Computed values

Formula & Space group & Method & Result \\
\hline
Y3Zn2Al3 & Cmcm & r²SCAN & distance between the nearest zinc and aluminum atoms 2.57 Å; distance between the nearest yttrium and aluminum atoms 3.09 Å \\
Y5O4F7 & C2 & r²SCAN & distance between the nearest yttrium and oxygen atoms 2.16 Å; distance between the nearest yttrium and fluorine atoms 2.23 Å \\
Cu4MnCl6F & F-43m & r²SCAN+U & distance between the nearest copper and fluorine atoms 2.14 Å; distance between the nearest copper and chlorine atoms 2.27 Å; distance between the nearest manganese and chlorine atoms 2.50 Å \\
Rh2NiGe & Fmmm & r²SCAN & distance between the nearest nickel and germanium atoms 2.50 Å; distance between the nearest rhodium and germanium atoms 2.55 Å \\
Na3CrCl6 & P-31c & r²SCAN+U & distance between the nearest chromium and chlorine atoms 2.37 Å; distance between the nearest sodium and chlorine atoms 2.75 Å \\
Mn(OH)Br & C2/m & r²SCAN+U+rVV10 & distance between the nearest oxygen and hydrogen atoms 0.97 Å; distance between the nearest manganese and oxygen atoms 2.14 Å; distance between the nearest manganese and bromine atoms 2.69 Å \\
Yb2CuPo2O6(SO4)2 & No. 2 & r²SCAN+U & distance between the nearest sulfur and oxygen atoms 1.47 Å; distance between the nearest copper and oxygen atoms 1.95 Å; distance between the nearest polonium and oxygen atoms 1.99 Å; distance between the nearest ytterbium and oxygen atoms 2.19 Å \\
AuAlS2 & No. 194 & r²SCAN & distance between the nearest gold and sulfur atoms 2.30 Å; distance between the nearest aluminum and sulfur atoms 2.41 Å \\
Ca4La & No. 166 & r²SCAN & smallest calcium–calcium separation d_min 3.87 Å; smallest lanthanum–lanthanum separation d_min 3.87 Å \\
ZrSn3F10 & No. 63 & r²SCAN & distance between the nearest zirconium and fluorine atoms 1.99 Å; distance between the nearest tin and fluorine atoms 2.23 Å \\
HoNiO3 & No. 62 & r²SCAN & distance between the nearest nickel and oxygen atoms 1.91 Å; distance between the nearest holmium and oxygen atoms 2.23 Å \\
MnTaV2O8 & No. 65 & r²SCAN+U & distance between the nearest vanadium and oxygen atoms 1.88 Å; distance between the nearest manganese and oxygen atoms 1.95 Å; distance between the nearest tantalum and oxygen atoms 1.95 Å \\
Mg6PdCu & No. 139 & r²SCAN & distance between the nearest magnesium and copper atoms 2.73 Å; distance between the nearest magnesium and palladium atoms 2.73 Å; smallest magnesium–magnesium separation d_min 2.98 Å \\
DyZnPO & No. 166 & r²SCAN & distance between the nearest dysprosium and oxygen atoms 2.24 Å; distance between the nearest zinc and phosphorus atoms 2.36 Å \\
MgInAlO4 & No. 91 & r²SCAN & distance between the nearest aluminum and oxygen atoms 1.90 Å; distance between the nearest indium and oxygen atoms 2.04 Å; distance between the nearest magnesium and oxygen atoms 2.06 Å \\
C12H17N3O2S & Pc & r²SCAN+rVV10 & distance between the nearest carbon and sulfur atoms 1.69 Å \\
TlGdMnSe3 & No. 63 & r²SCAN+rVV10 & distance between the nearest manganese and selenium atoms 2.48 Å; distance between the nearest gadolinium and selenium atoms 2.89 Å; distance between the nearest thallium and selenium atoms 3.35 Å \\
Cs2AgPuBr6 & No. 164 & r²SCAN+rVV10 & distance between the nearest plutonium and bromine atoms 2.86 Å; distance between the nearest silver and bromine atoms 2.87 Å; distance between the nearest cesium and bromine atoms 3.89 Å \\
CdAs2 & I4122 & r²SCAN+rVV10 & smallest arsenic–arsenic separation d_min 2.44 Å; distance between the nearest cadmium and arsenic atoms 2.70 Å \\
Mn4FeGe & No. 65 & r²SCAN & distance between the nearest manganese and iron atoms 2.59 Å; distance between the nearest manganese and germanium atoms 2.59 Å; smallest manganese–manganese separation d_min 2.59 Å \\
SrIr4Ga2Ge4 & No. 121 & r²SCAN & distance between the nearest iridium and germanium atoms 2.37 Å; distance between the nearest iridium and gallium atoms 2.63 Å; distance between the nearest strontium and germanium atoms 3.23 Å \\
Y6Ge2AsSe3 & No. 12 & r²SCAN+rVV10 & distance between the nearest yttrium and germanium atoms 2.82 Å; distance between the nearest yttrium and arsenic atoms 2.87 Å; distance between the nearest yttrium and selenium atoms 2.95 Å \\
Ta7V6 & No. 166 & r²SCAN & smallest vanadium–vanadium separation d_min 2.48 Å; smallest tantalum–tantalum separation d_min 2.55 Å; distance between the nearest tantalum and vanadium atoms 2.61 Å \\
TlTi2Cl8 & No. 2 & r²SCAN+U+rVV10 & distance between the nearest titanium and chlorine atoms 2.21 Å; distance between the nearest thallium and chlorine atoms 3.45 Å \\
LaP5O14 & Pmna & r²SCAN & distance between the nearest phosphorus and oxygen atoms 1.46 Å; distance between the nearest lanthanum and oxygen atoms 2.46 Å \\
VPd9Sb2 & No. 123 & r²SCAN & smallest palladium–palladium separation d_min 2.74 Å; distance between the nearest vanadium and palladium atoms 2.74 Å; distance between the nearest palladium and antimony atoms 2.81 Å \\
Li4Ag4Au & No. 139 & r²SCAN & smallest lithium–lithium separation d_min 2.75 Å; distance between the nearest lithium and gold atoms 2.79 Å; distance between the nearest silver and gold atoms 2.80 Å \\
Ag3O4 & P21/c & r²SCAN & distance between the nearest silver and oxygen atoms 2.03 Å \\
Ca2NiAs2 & No. 36 & r²SCAN & distance between the nearest nickel and arsenic atoms 2.37 Å; distance between the nearest calcium and arsenic atoms 2.86 Å \\
ordered Cs0.5K1.5Se & No. 26 & r²SCAN+rVV10 & distance between the nearest potassium and selenium atoms 3.16 Å; distance between the nearest cesium and selenium atoms 3.56 Å \\
U3Si2 & No. 127 & r²SCAN & smallest silicon–silicon separation d_min 2.40 Å; distance between the nearest uranium and silicon atoms 2.92 Å \\
BaCdPH & No. 166 & r²SCAN & distance between the nearest cadmium and hydrogen atoms 1.93 Å; distance between the nearest cadmium and phosphorus atoms 2.66 Å; distance between the nearest barium and hydrogen atoms 2.69 Å; distance between the nearest barium and phosphorus atoms 3.29 Å \\